## In3AgP2Se2 (P-4m2), Sr dopant on an Ag site (SrAg), in the growth that favours it most
r²SCAN+rVV10 with HSE06 band edges results
energy of formation for net charge +1 with the electron chemical potential at the VBM: 0.59 eV
energy of formation for net charge 0 with the electron chemical potential at the VBM: 1.52 eV

## Ga2Te5 (Cmc2_1), F dopant on a Te site (FTe), site 4a at 0 0.14 0.57, in the growth that favours it most
r²SCAN+rVV10 with HSE06 band edges results
energy of formation for net charge +1 with the electron chemical potential at the VBM: 0.53 eV
energy of formation for net charge 0 with the electron chemical potential at the VBM: 1.41 eV
energy of formation for net charge -1 with the electron chemical potential at the VBM: 1.98 eV

## ZnBeSi2P4 (I-4), Li dopant on a Be site (LiBe), in the growth that favours it most
r²SCAN with HSE06 band edges results
energy of formation for net charge 0 with the electron chemical potential at the VBM: 1.52 eV
energy of formation for net charge -1 with the electron chemical potential at the VBM: 1.59 eV

## triclinic Mg2B2O5, N dopant on an O site (NO), site 2i at 0.06 0.86 0.3, in the growth that favours it most
r²SCAN with HSE06 band edges results
energy of formation for net charge 0 with the electron chemical potential at the VBM: 2.39 eV
energy of formation for net charge -1 with the electron chemical potential at the VBM: 5.17 eV

## PdI2O6 (Pbca), Cu at an interstitial site (Cu_i), in equilibrium with the phases into which the crystal would decompose
r²SCAN+rVV10 with HSE06 band edges results
energy of formation for net charge +1 with the electron chemical potential at the VBM: 1.19 eV
energy of formation for net charge 0 with the electron chemical potential at the VBM: 3.18 eV
energy of formation for net charge -1 with the electron chemical potential at the VBM: 6.90 eV

## ordered Cu3Ta0.5Nb0.5Se4 (F-43m), F dopant on a Se site (FSe), site 16e at 0.12 0.12 0.12, in the growth that favours it most
r²SCAN with HSE06 band edges results
energy of formation for net charge +1 with the electron chemical potential at the VBM: 1.00 eV
energy of formation for net charge -1 with the electron chemical potential at the VBM: 4.82 eV

## BaSi2-type BaGe2, vacant Ge site (VGe), site 4c at 0.42 0.25 0.59, in the growth that favours it most
r²SCAN with HSE06 band edges results
energy of formation for net charge +2 with the electron chemical potential at the VBM: 0.28 eV
energy of formation for net charge +1 with the electron chemical potential at the VBM: 0.34 eV
energy of formation for net charge 0 with the electron chemical potential at the VBM: 0.70 eV
energy of formation for net charge -1 with the electron chemical potential at the VBM: 1.71 eV
energy of formation for net charge -2 with the electron chemical potential at the VBM: 2.82 eV

## ordered Ba0.25Sr0.75O (Cmmm), Sr self-interstitial (Sr_i), in the growth that favours it most
r²SCAN with HSE06 band edges results
remark: further charges may be stable
energy of formation for net charge +2 with the electron chemical potential at the VBM: -1.82 eV
energy of formation for net charge +1 with the electron chemical potential at the VBM: 1.87 eV

## La2SrO4 (Fd-3m), Cr dopant on a La site (CrLa), in the growth that favours it most
r²SCAN with HSE06 band edges results
energy of formation for net charge +3 with the electron chemical potential at the VBM: -2.68 eV
energy of formation for net charge +2 with the electron chemical potential at the VBM: -1.80 eV
energy of formation for net charge 0 with the electron chemical potential at the VBM: 2.24 eV
energy of formation for net charge -1 with the electron chemical potential at the VBM: 6.16 eV
energy of formation for net charge -2 with the electron chemical potential at the VBM: 11.38 eV

## InGeTe3 (P-31m), Br on Te's site, in the growth that favours it most
r²SCAN+rVV10 with HSE06 band edges results
remark: further charges may be stable
energy of formation for net charge +1 with the electron chemical potential at the VBM: -0.17 eV
energy of formation for net charge -1 with the electron chemical potential at the VBM: 1.71 eV

## 4H-SiC, Nb dopant on a C site (NbC), site 2a at 0 0 0.19, in the growth that favours it most
r²SCAN with HSE06 band edges results
energy of formation for net charge +2 with the electron chemical potential at the VBM: 6.02 eV
energy of formation for net charge +1 with the electron chemical potential at the VBM: 7.55 eV
energy of formation for net charge 0 with the electron chemical potential at the VBM: 9.86 eV
energy of formation for net charge -1 with the electron chemical potential at the VBM: 12.78 eV

## Hf3Y4O12 (P-1), Zr dopant on an Y site (ZrY), site 2i at 0.11 0.13 0.4, in the growth that favours it most
r²SCAN with HSE06 band edges results
remark: further charges may be stable
energy of formation for net charge +1 with the electron chemical potential at the VBM: -4.15 eV
energy of formation for net charge 0 with the electron chemical potential at the VBM: 1.07 eV

## ordered Sn0.5Ge0.5Te (R3m), Sb dopant on a Sn site (SbSn), in the growth that favours it most
r²SCAN+rVV10 with HSE06 band edges results
energy of formation for net charge +1 with the electron chemical potential at the VBM: 0.52 eV
energy of formation for net charge 0 with the electron chemical potential at the VBM: 0.14 eV
energy of formation for net charge -1 with the electron chemical potential at the VBM: 0.15 eV

## TaMgLaSrO6 (Pc), vacant Mg site (VMg), in the growth that favours it most
r²SCAN with HSE06 band edges results
energy of formation for net charge +1 with the electron chemical potential at the VBM: 3.44 eV
energy of formation for net charge 0 with the electron chemical potential at the VBM: 4.94 eV
energy of formation for net charge -1 with the electron chemical potential at the VBM: 5.71 eV

## CuZn2AlSe4 (I-42m), Co on Zn's site, in the growth that favours it most
r²SCAN with HSE06 band edges results
energy of formation for net charge 0 with the electron chemical potential at the VBM: -0.08 eV
energy of formation for net charge -1 with the electron chemical potential at the VBM: 1.86 eV
energy of formation for net charge -2 with the electron chemical potential at the VBM: 5.09 eV

## In2BaO4 (P2_1/c), K dopant on a Ba site (KBa), site 4e at 0.08 0.24 0.44, in the growth that favours it most
r²SCAN with HSE06 band edges results
energy of formation for net charge +1 with the electron chemical potential at the VBM: 1.68 eV
energy of formation for net charge 0 with the electron chemical potential at the VBM: 1.76 eV
energy of formation for net charge -1 with the electron chemical potential at the VBM: 2.48 eV

## samarium iodate (P2₁/c), magnesium dopant on a samarium site, in equilibrium with the phases into which the crystal would decompose
r²SCAN with HSE06 band edges results
remark: further charges may be stable
energy of formation for net charge +3 with the electron chemical potential at the VBM: -0.51 eV
energy of formation for net charge +1 with the electron chemical potential at the VBM: 1.35 eV
energy of formation for net charge 0 with the electron chemical potential at the VBM: 2.28 eV
energy of formation for net charge -1 with the electron chemical potential at the VBM: 3.61 eV

## beta-Ga2Se3 (Cc), As dopant on a Se site (AsSe), site 4a at 0.16 0.08 0.38, in the growth that favours it most
r²SCAN with HSE06 band edges results
remark: further charges may be stable
energy of formation for net charge +1 with the electron chemical potential at the VBM: 1.72 eV
energy of formation for net charge 0 with the electron chemical potential at the VBM: 0.99 eV
energy of formation for net charge -1 with the electron chemical potential at the VBM: 1.61 eV

## Ruddlesden-Popper SnBa2O4 (I4/mmm), Sb dopant on a Sn site (SbSn), in the growth that favours it most
r²SCAN with HSE06 band edges results
energy of formation for net charge +1 with the electron chemical potential at the VBM: -3.20 eV
energy of formation for net charge -1 with the electron chemical potential at the VBM: 4.82 eV

## Ga3AlN4 (P-43m), Ho on Ga's site, in the growth that favours it most
r²SCAN with HSE06 band edges results
energy of formation for net charge +1 with the electron chemical potential at the VBM: 1.76 eV
energy of formation for net charge 0 with the electron chemical potential at the VBM: 1.92 eV

## anorthite (Al2CaSi2O8) (P-1), P dopant on a Si site (PSi), site 2i at 0.48 0.75 0.95, in the growth that favours it most
r²SCAN with HSE06 band edges results
energy of formation for net charge +1 with the electron chemical potential at the VBM: -3.54 eV
energy of formation for net charge -1 with the electron chemical potential at the VBM: 8.02 eV

## SrAl2O4 (P21), O vacancy, site 2a at 0.34 0.5 0.33, in the growth that favours it most
r²SCAN with HSE06 band edges results
remark: further charges may be stable
energy of formation for net charge +1 with the electron chemical potential at the VBM: -2.04 eV

## GeAsSe (Pnna), F dopant on a Se site (FSe), in the growth that favours it most
r²SCAN+rVV10 with HSE06 band edges results
energy of formation for net charge +1 with the electron chemical potential at the VBM: 0.23 eV
energy of formation for net charge 0 with the electron chemical potential at the VBM: 1.39 eV
energy of formation for net charge -1 with the electron chemical potential at the VBM: 2.58 eV

## Zn2Te3O8 (C2/c), vacant O site (VO), site 8f at 0.08 0.09 0.35, in the growth that favours it most
r²SCAN with HSE06 band edges results
remark: further charges may be stable
energy of formation for net charge +2 with the electron chemical potential at the VBM: -3.03 eV
energy of formation for net charge +1 with the electron chemical potential at the VBM: -0.64 eV
energy of formation for net charge 0 with the electron chemical potential at the VBM: 1.33 eV